First-principles data

* AgScS2 (space group P-3m1), holes: HSE06+SOC (S²σ/τ)_max at T = 300 K 40 ×10¹⁰ W/(m K² s), (S²σ/τ)_max at T = 600 K 100 ×10¹⁰ W/(m K² s), (S²σ/τ)_max at T = 900 K 150 ×10¹⁰ W/(m K² s)
* B1 ZrC, holes: r²SCAN+SOC (remark: The undoped crystal's own electrons and holes change the coefficient by 10 μV/K or more up to 10²¹ per cm³ at 300 K, up to 10²¹ at 600 K and up to 10²¹ at 900 K, and the second set's often at heavier doping and lower temperature too. Those values, of which some even have their sign reversed, hang on the overlap, and on giving electrons and holes the same relaxation time. r2SCAN can close a real gap. HSE06 gives these bands no gap) (S²σ/τ)_max at T = 300 K 0.0087 ×10¹⁰ W/(m K² s), (S²σ/τ)_max at T = 600 K 0.057 ×10¹⁰ W/(m K² s), (S²σ/τ)_max at T = 900 K 0.48 ×10¹⁰ W/(m K² s)
* AgPdRhO4 (space group Imma), n-type carriers: r²SCAN+SOC (remark: The undoped crystal's own electrons and holes change the coefficient by 10 μV/K or more up to 10¹⁸ per cm³ at 300 K, up to 10¹⁹ at 600 K and up to 10²⁰ at 900 K, and the second set's often at heavier doping and lower temperature too. Those values hang on the gap, and on giving electrons and holes the same relaxation time. r2SCAN usually makes a gap too narrow. HSE06 gives these bands a gap of 1.21 eV) (S²σ/τ)_max at T = 300 K 13 ×10¹⁰ W/(m K² s), (S²σ/τ)_max at T = 600 K 30 ×10¹⁰ W/(m K² s), (S²σ/τ)_max at T = 900 K 39 ×10¹⁰ W/(m K² s)
* Ge7Si9 (space group Pm), n-type carriers: HSE06+SOC maximum PF/τ at 300 K with a Seebeck coefficient of at least 100 μV/K in magnitude 10 ×10¹⁰ W/(m K² s)
* Ba2La2O5 (space group Pnma), holes: r²SCAN+SOC (S²σ/τ)_max at T = 300 K 28 ×10¹⁰ W/(m K² s), (S²σ/τ)_max at T = 600 K 45 ×10¹⁰ W/(m K² s), (S²σ/τ)_max at T = 900 K 53 ×10¹⁰ W/(m K² s)
* WO3 (space group Pnma), holes: HSE06+SOC (S²σ/τ)_max at T = 300 K 30 ×10¹⁰ W/(m K² s), (S²σ/τ)_max at T = 600 K 61 ×10¹⁰ W/(m K² s), (S²σ/τ)_max at T = 900 K 80 ×10¹⁰ W/(m K² s)
* BaPt(SO4)2 (space group C2/m), holes: r²SCAN+SOC (remark: The holes are so heavy that they may hop rather than move in bands, which the calculation assumes) (S²σ/τ)_max at T = 300 K 11 ×10¹⁰ W/(m K² s), (S²σ/τ)_max at T = 600 K 12 ×10¹⁰ W/(m K² s), (S²σ/τ)_max at T = 900 K 11 ×10¹⁰ W/(m K² s)
* Ag2HgSnSe2S2 (space group Fmm2), n-type carriers: r²SCAN+SOC (remark: The undoped crystal's own electrons and holes change the coefficient by 10 μV/K or more up to 10¹⁸ per cm³ at 300 K, up to 10¹⁹ at 600 K and up to 10¹⁹ at 900 K, and the second set's often at heavier doping and lower temperature too. Those values hang on the gap, and on giving electrons and holes the same relaxation time. r2SCAN usually makes a gap too narrow. HSE06 gives these bands a gap of 0.59 eV) (S²σ/τ)_max at T = 300 K 0.65 ×10¹⁰ W/(m K² s), (S²σ/τ)_max at T = 600 K 2.4 ×10¹⁰ W/(m K² s), (S²σ/τ)_max at T = 900 K 5.6 ×10¹⁰ W/(m K² s)
* HfTiO4 (space group P2/c), electrons: HSE06+SOC (S²σ/τ)_max at T = 300 K 17 ×10¹⁰ W/(m K² s), (S²σ/τ)_max at T = 600 K 30 ×10¹⁰ W/(m K² s), (S²σ/τ)_max at T = 900 K 33 ×10¹⁰ W/(m K² s)
* BaF4 (space group P21/m), n-type carriers: r²SCAN+SOC (S²σ/τ)_max at T = 300 K 57 ×10¹⁰ W/(m K² s), (S²σ/τ)_max at T = 600 K 41 ×10¹⁰ W/(m K² s), (S²σ/τ)_max at T = 900 K 30 ×10¹⁰ W/(m K² s)
* SrB2S4 (space group P21/c), holes: HSE06+SOC (S²σ/τ)_max at T = 300 K 15 ×10¹⁰ W/(m K² s), (S²σ/τ)_max at T = 600 K 20 ×10¹⁰ W/(m K² s), (S²σ/τ)_max at T = 900 K 21 ×10¹⁰ W/(m K² s)
* Cu2CdSnSe2S2 (space group C2), holes: HSE06+SOC (S²σ/τ)_max at T = 300 K 12 ×10¹⁰ W/(m K² s), (S²σ/τ)_max at T = 600 K 39 ×10¹⁰ W/(m K² s), (S²σ/τ)_max at T = 900 K 67 ×10¹⁰ W/(m K² s)
* Zn6VO4(PO4)3 (space group P1), electrons: r²SCAN+SOC (remark: The electrons are so heavy that they may hop rather than move in bands, which the calculation assumes) (S²σ/τ)_max at T = 300 K 4.4 ×10¹⁰ W/(m K² s), (S²σ/τ)_max at T = 600 K 4.0 ×10¹⁰ W/(m K² s), (S²σ/τ)_max at T = 900 K 3.1 ×10¹⁰ W/(m K² s)
* BaTa2O3(PO4)2 (space group R-3m), n-type carriers: r²SCAN+SOC (S²σ/τ)_max at T = 300 K 11 ×10¹⁰ W/(m K² s), (S²σ/τ)_max at T = 600 K 33 ×10¹⁰ W/(m K² s), (S²σ/τ)_max at T = 900 K 52 ×10¹⁰ W/(m K² s)
* Au3P11 (space group Cm), holes: r²SCAN+SOC (remark: The undoped crystal's own electrons and holes change the coefficient by 10 μV/K or more up to 10¹⁸ per cm³ at 900 K, and the second set's often at heavier doping and lower temperature too. Those values hang on the gap, and on giving electrons and holes the same relaxation time. r2SCAN usually makes a gap too narrow. HSE06 gives these bands a gap of 1.06 eV) maximum PF/τ at 300 K with a Seebeck coefficient of at least 100 μV/K in magnitude 2.8 ×10¹⁰ W/(m K² s), maximum PF/τ at 600 K with a Seebeck coefficient of at least 100 μV/K in magnitude 7.1 ×10¹⁰ W/(m K² s), maximum PF/τ at 900 K with a Seebeck coefficient of at least 100 μV/K in magnitude 15 ×10¹⁰ W/(m K² s)
* LiYMo2O8 (space group P-1), electrons: HSE06+SOC (remark: The electrons are so heavy that they may hop rather than move in bands, which the calculation assumes) (S²σ/τ)_max at T = 300 K 4.5 ×10¹⁰ W/(m K² s), (S²σ/τ)_max at T = 600 K 5.5 ×10¹⁰ W/(m K² s), (S²σ/τ)_max at T = 900 K 5.6 ×10¹⁰ W/(m K² s)
* Sr2Pb (space group Pnma), n-type carriers: HSE06+SOC (S²σ/τ)_max at T = 600 K 27 ×10¹⁰ W/(m K² s), (S²σ/τ)_max at T = 900 K 46 ×10¹⁰ W/(m K² s)
* Bi7Ta3O18 (space group P1), holes: HSE (remark: The holes are so heavy that they may hop rather than move in bands, which the calculation assumes) (S²σ/τ)_max at T = 300 K 3.7 ×10¹⁰ W/(m K² s), (S²σ/τ)_max at T = 600 K 4.2 ×10¹⁰ W/(m K² s), (S²σ/τ)_max at T = 900 K 4.1 ×10¹⁰ W/(m K² s)
* Cd2TeS (space group R3m), n-type carriers: r²SCAN+SOC (remark: The undoped crystal's own electrons and holes change the coefficient by 10 μV/K or more up to 10¹⁸ per cm³ at 600 K and up to 10¹⁹ at 900 K, and the second set's often at heavier doping and lower temperature too. Those values hang on the gap, and on giving electrons and holes the same relaxation time. r2SCAN usually makes a gap too narrow. HSE06 gives these bands a gap of 0.59 eV) (S²σ/τ)_max at T = 300 K 1.2 ×10¹⁰ W/(m K² s), (S²σ/τ)_max at T = 600 K 3.5 ×10¹⁰ W/(m K² s), (S²σ/τ)_max at T = 900 K 6.7 ×10¹⁰ W/(m K² s)
* Zr2Ni2AlBi (space group I-42d), holes: HSE06+SOC (S²σ/τ)_max at T = 300 K 22 ×10¹⁰ W/(m K² s), (S²σ/τ)_max at T = 600 K 44 ×10¹⁰ W/(m K² s), (S²σ/τ)_max at T = 900 K 52 ×10¹⁰ W/(m K² s)
* TlHoS2 (space group R-3m), holes: HSE (S²σ/τ)_max at T = 300 K 2.9 ×10¹⁰ W/(m K² s), (S²σ/τ)_max at T = 600 K 7.8 ×10¹⁰ W/(m K² s), (S²σ/τ)_max at T = 900 K 14 ×10¹⁰ W/(m K² s)
* Ba2InO3Br (space group P4/nmm), n-type carriers: r²SCAN+SOC (S²σ/τ)_max at T = 300 K 2.7 ×10¹⁰ W/(m K² s), (S²σ/τ)_max at T = 600 K 8.1 ×10¹⁰ W/(m K² s), (S²σ/τ)_max at T = 900 K 15 ×10¹⁰ W/(m K² s)
* Ti3Ni4Sb4 (space group I-42m), holes: HSE06+SOC maximum PF/τ at 300 K with a Seebeck coefficient of at least 100 μV/K in magnitude 18 ×10¹⁰ W/(m K² s)
* Ba2GaTaO6 (space group Fm-3m), electrons: HSE06+SOC (S²σ/τ)_max at T = 300 K 16 ×10¹⁰ W/(m K² s), (S²σ/τ)_max at T = 600 K 41 ×10¹⁰ W/(m K² s), (S²σ/τ)_max at T = 900 K 55 ×10¹⁰ W/(m K² s)
* HfGa2 (space group I41/amd), holes: HSE06+SOC (S²σ/τ)_max at T = 900 K 5.0 ×10¹⁰ W/(m K² s)
* Sr5Nb4O15 (space group P-3m1), n-type carriers: HSE06+SOC (S²σ/τ)_max at T = 300 K 18 ×10¹⁰ W/(m K² s), (S²σ/τ)_max at T = 600 K 39 ×10¹⁰ W/(m K² s), (S²σ/τ)_max at T = 900 K 54 ×10¹⁰ W/(m K² s)
* BaSrZnAs2 (space group Cmc21), holes: HSE06+SOC (S²σ/τ)_max at T = 300 K 5.8 ×10¹⁰ W/(m K² s), (S²σ/τ)_max at T = 600 K 16 ×10¹⁰ W/(m K² s), (S²σ/τ)_max at T = 900 K 29 ×10¹⁰ W/(m K² s)
* BaAl4O7 (space group Pnma), electrons: r²SCAN+SOC (S²σ/τ)_max at T = 300 K 2.7 ×10¹⁰ W/(m K² s), (S²σ/τ)_max at T = 900 K 14 ×10¹⁰ W/(m K² s)
* Sr2MgBiSb (space group Cmc21), n-type carriers: r²SCAN+SOC (remark: The undoped crystal's own electrons and holes change the coefficient by 10 μV/K or more up to 10¹⁸ per cm³ at 900 K, and the second set's often at heavier doping and lower temperature too. Those values hang on the gap, and on giving electrons and holes the same relaxation time. r2SCAN usually makes a gap too narrow. HSE06 gives these bands a gap of 0.88 eV) (S²σ/τ)_max at T = 300 K 4.5 ×10¹⁰ W/(m K² s), (S²σ/τ)_max at T = 600 K 13 ×10¹⁰ W/(m K² s), (S²σ/τ)_max at T = 900 K 23 ×10¹⁰ W/(m K² s)
* Li3VO4·6H2O (space group R3), holes: r²SCAN+SOC (remark: The holes are so heavy that they may hop rather than move in bands, which the calculation assumes) (S²σ/τ)_max at T = 300 K 4.8 ×10¹⁰ W/(m K² s), (S²σ/τ)_max at T = 600 K 4.0 ×10¹⁰ W/(m K² s), (S²σ/τ)_max at T = 900 K 3.1 ×10¹⁰ W/(m K² s)
* AgAsSe3F6 (space group C2/m), n-type carriers: r²SCAN+SOC (S²σ/τ)_max at T = 300 K 6.3 ×10¹⁰ W/(m K² s), (S²σ/τ)_max at T = 600 K 10 ×10¹⁰ W/(m K² s), (S²σ/τ)_max at T = 900 K 12 ×10¹⁰ W/(m K² s)
* TbO(OH) (space group P21/m), electrons: HSE maximum PF/τ at 600 K with a Seebeck coefficient of at least 100 μV/K in magnitude 7.7 ×10¹⁰ W/(m K² s), maximum PF/τ at 900 K with a Seebeck coefficient of at least 100 μV/K in magnitude 14 ×10¹⁰ W/(m K² s)